Q: What does TPSSh give for magnesium silver tin selenide (MgAg2SnSe4) in I-42m, No. 121 (+1.5% equibiaxial strain in (110))?
A: The calculated E_gap is 0.82 eV.

Task: estimate the HSE06 result for elpasolite AgCl6Cs2Sb.
Answer: calculated E_gap 2.15 eV

Q: What does AK13 give for ZnSiN2 in I-42d (-1% biaxial strain in the (001) plane)?
A: The calculated E_gap is 4.05 eV.

Task: estimate the HSE06 result for ordered Rb0.25K0.75F in Cmmm, No. 65.
Answer: calculated E_gap 8.03 eV